Computed values

According to r2SCAN, Pb2Sn2MgS5 [R3m] has a unit cell volume (hexagonal axes) of 721.0 Å³ and a number of atoms in the cell of 30.
According to r²SCAN+rVV10, Pb2CdS3 [Imm2] has a unit cell volume of 296.4 Å³ and a number of formula units Z of 2.
At the TM level, Cs2AgRhCl6 [Fm-3m] shows a unit-cell volume of 1027 Å³ and a number of formula units Z of 4.
At the LDA level, Cd5HgS6 (cadmium mercury sulfide) [P3m1] shows a unit-cell volume of 293.9 Å³, a number of atoms in the cell of 12 and a volume per atom of 24.49 Å³.